compound & space group & case & method & remark & result \\
\hline
intermetallic Y$_{2}$AuZn$_{4}$Al$_{3}$ & #115 & - & DFT-r2SCAN & - & states at the Fermi level per eV per atom of its element (Y 4d) 0.78; states at the Fermi level per eV per atom of its element (Au 5d) 0.092; states at the Fermi level per eV per atom of its element (Zn 3d) 0.012; states at the Fermi level per eV per atom of its element (Al 3p) 0.34 \\
strontium copper aluminum germanide Sr$_{2}$Cu$_{4}$AlGe$_{3}$ & #115 & - & DFT-r2SCAN & - & elastic constant (C11) 148 GPa; elastic constant (C12) 24.0 GPa; elastic constant (C13) 60.5 GPa; elastic constant (C33) 122 GPa; elastic constant (C44) 53.3 GPa; elastic constant (C66) 37.8 GPa \\
Y$_{6}$CSe$_{2}$S$_{3}$ & #12 & - & DFT-r2SCAN & - & volume 22 Å³/atom \\
Ca4NiO6 & R-3c & - & r2SCAN+U + SOC & The holes are so heavy that they may hop rather than move in bands, which the calculation assumes & undoped Seebeck coefficient (900 K) -642 μV/K \\
Y6AuSe3S2 & C2/m & - & DFT-r2SCAN & - & permittivity at 633 nm (ε1) -4.5; permittivity at 633 nm (ε2) 9.3 \\
potassium gold cadmium sulfide KAuCdS$_{2}$ & #13 & - & vdW-DF3-opt1 & - & calculated smallest direct gap 2.339 eV \\
amorphous Zn66In21Ga13 oxide & - & - & DFT-r2SCAN & a learned potential made the glass & static dielectric constant 12.917 \\
intermetallic BaSrIrCu & #160 & - & r2SCAN+rVV10 & - & permittivity at 633 nm (ε1) 1.5; permittivity at 633 nm (ε2) 12 \\
cesium thorium neptunium selenide Cs$_{3}$ThNp$_{2}$Se$_{6}$ & #12 & - & r2SCAN+rVV10 & - & field gradient Vzz (Th) 7.84 ×10²¹ V/m²; field gradient's asymmetry (Th) 0.04; quadrupole coupling size (Th) 589 MHz; highest NQR line (Th) 177 MHz \\
LaY3Pd4O10 & Pm & -2.4% biaxial strain in the (001) plane & PBE0 & - & calculated band gap 3.8 eV \\
LaSc$_{2}$F$_{3}$At$_{6}$ & #8 & in the unit cell of LaY$_{2}$F$_{3}$At$_{6}$ & HSE06+D3(BJ) & - & lowest optical phonon at the zone centre (negative if imaginary) -95.33 cm⁻¹ \\
orthorhombic WTe$_{2}$ & - & - & DFT-HSE06 & - & spin moment of W 0.00 μB \\